crystal; symmetry; method; result
Al (100) deposited on Cr (100), lattice match 2; -; r2SCAN+rVV10; "work of separation W_sep 2.65 J/m^2; shortest nearest-neighbour distance across the interface 2.55 Å; CPD 0.504 eV"
ZnS2O6·6H2O; P-1; r2SCAN+rVV10; "magnitude of CQ(S) 1.08 MHz; highest NQR transition frequency for S 0.548 MHz"
ZrIr2Cu; P4/mmm; PET-OMat-S (machine-learned potential); bulk modulus 211 GPa
Ti3PdO; I4/mcm; r²SCAN; "hyperbolic window width 0.00 eV; avg. Im ε_inter for λ from 800 to 2500 nm 39"